First-principles data

| formula | space group | functional | remark | total spin moment [μB per formula unit] |
|---|---|---|---|---|
| Sc4MgRh | F-43m | r2SCAN | - | 0.8 |
| Fe2Sb2O7 | C2/m | HSEsol | not the ground state | 8.06 |
| Hf2ZrO6 | Imma | r2SCAN | - | 0.00 |
| C8H12FeK2N12 | R-3 | r2SCAN+rVV10 | - | 0.00 |
| Fe3Si | Pm-3m | revTPSS | - | 6.26 |
| RuAgCo | Pmm2 | r2SCAN | another spin order may be lower | 2.25 |
| Ra2ZnAs2 | Ibam | r2SCAN+rVV10 | - | 0.00 |
| Cr2GeN | P63/mmc | r2SCAN | another spin order may be lower | 5.17 |
| L12 Ni3Pt | Pm-3m | PBE | - | 2.43 |
| W4Fe2Ge | P4/nmm | r2SCAN | the magnetic order is undecided | 5.19 |
| Co3Cu | R-3m | HSE06 | other calculations of this phase find no net moment | 5.53 |
| RbScAl4CTeSe5 | Cm | r2SCAN | - | 0.00 |
| K2SrSnI6 | P2/m | r2SCAN | - | 0.00 |
| GdCuSi | P63/mmc | SOGGA | - | 7.08 |
| lithium metagermanate (Li2GeO3) | Cmc21 | r2SCAN | - | 0.00 |
| MgMnFe2C | P4/mmm | r2SCAN | - | 0.00 |
| Cs2CuBeF6 | R-3m | r2SCAN | the magnetic order is undecided | 0.00 |
| MgFeCu2 | P1 | r2SCAN | the magnetic order is undecided | 2.67 |
| Ba24CrSn7O40 | I-4 | r2SCAN | the magnetic order is undecided | 2.00 |
| Na4Th3Te8 | R-3m | r2SCAN+rVV10 | - | 0.00 |
| trippkeite copper(II) metaarsenite | - | r2SCAN0 | - | 1.00 |
| hafnium ditelluride (HfTe2) | P-3m1 | vdW-DF-cx | - | 0.00 |
| Mn2NiIn3 | P4/mmm | PBEsol+SOC | another spin order may be lower | 5.97 |
| MgGa3As3Te | R3m | r2SCAN+rVV10 | - | 0.00 |
| MgMnTe2 | P-3m1 | r2SCAN+rVV10 | - | 0.00 |
| TlMnNpCl6 | P-31c | r2SCAN+U | - | 0.00 |
| Mn3Co4Ge | P4/mmm | SOGGA | - | 13.02 |
| La8SiBi5 | I-4 | r2SCAN+rVV10 | - | 4.01 |
| EuLaPd2Sb2 | P-3m1 | LDA | another spin order may be lower | 6.65 |
| Mn6Ga2C | P4/mmm | r2SCAN | - | 4.99 |
| Zr2SiSeS | P4/nmm | r2SCAN | - | 0.00 |
| BaAg2OsBr8 | P-1 | r2SCAN+rVV10 | - | 0.00 |